Sr2Hf7O16 [R-3] was studied in r2SCAN, at 300 K with vibrations, where its V(300 K) from r2SCAN with phonon contributions equals 12.64 Å^3/atom.